First-principles data

At the r²SCAN+rVV10 level, tetragonal SrAgSF in P4bm shows a magnetic moment of 0.00 μB per formula unit. At the r²SCAN level, orthorhombic GdSc<sub>3</sub>O<sub>6</sub> in Pbca (remark: the magnetic order is undecided) shows a magnetic moment of 0.00 μB per formula unit. According to r²SCAN, HfTiCo2Ir2Zn2 in P-4m2 has a magnetic moment of 0.00 μB per formula unit. At the r²SCAN level, trigonal Rb<sub>2</sub>Hf<sub>9</sub>N<sub>12</sub> in P31m shows a magnetic moment of 0.00 μB per formula unit.